{"compound": "rubidium lead iodide (RbPbI3)", "space_group": "No. 140", "method": "PBEsol", "volume of the unit cell [Å³]": 918.2, "number of atoms in the cell": 20}
{"compound": "Cu5Ni3 intermetallic", "space_group": "No. 65", "method": "MACE-MPA-0 (machine-learned potential)", "volume of the unit cell [Å³]": 185.0, "number of formula units Z": 2}
{"compound": "Na3Ca2YbBiSb2", "space_group": "No. 38", "method": "r²SCAN+rVV10", "volume of the unit cell [Å³]": 515.9, "number of atoms in the cell": 18, "volume per atom [Å³]": 28.66}
{"compound": "bixbyite In2O3", "method": "PBEsol", "volume of the unit cell [Å³]": 1050, "number of atoms in the cell": 80}
{"compound": "δ2-MoN", "method": "PW91", "volume of the unit cell [Å³]": 40.36, "number of atoms in the cell": 4}
{"compound": "CsCl-type CoSi", "space_group": "Pm-3m", "method": "LDA", "volume of the unit cell (Z = 1) [Å³]": 20.36}
{"compound": "ErMn2In2Al8 intermetallic", "space_group": "No. 63", "method": "PBE", "volume of the unit cell (52 atoms) [Å³]": 897.0}
{"compound": "ZnBe3O4", "space_group": "I-42m", "method": "r2SCAN", "volume of the unit cell (16 atoms) [Å³]": 126.7}
{"compound": "indium aluminum oxide (InAlO3)", "space_group": "No. 161", "method": "SevenNet-l3i5 (machine-learned potential)", "volume of the unit cell (hexagonal axes, Z = 6) [Å³]": 316.8}
{"compound": "ruthenium nickel rhodium phosphide (Ru4NiRh3P4)", "space_group": "No. 215", "method": "BEEF-vdW", "volume of the unit cell [Å³]": 168.8, "number of formula units Z": 1}
{"compound": "B3Al4P3As4", "space_group": "No. 160", "method": "r2SCAN", "volume of the unit cell (hexagonal axes) [Å³]": 755.9, "number of formula units Z": 3}
{"compound": "ScRhGa5", "space_group": "P4/mmm", "method": "r2SCAN", "volume of the unit cell [Å³]": 117.5, "number of atoms in the cell": 7}
{"compound": "TiSi3C4", "space_group": "P3m1", "method": "MACE-MPA-0 (machine-learned potential)", "volume of the unit cell [Å³]": 90.06, "number of atoms in the cell": 8}
{"compound": "Pt2GeSi", "space_group": "Pmn21", "method": "MACE-MPA-0 (machine-learned potential)", "volume of the unit cell [Å³]": 127.7, "number of formula units Z": 2}
{"compound": "WOF3", "space_group": "No. 63", "method": "optPBE-vdW", "volume of the unit cell (Z = 4) [Å³]": 264.4}
{"compound": "molybdenum aluminum boride (Mo4Al3B4)", "space_group": "No. 71", "method": "r2SCAN", "volume of the unit cell [Å³]": 251.5, "number of atoms in the cell": 22}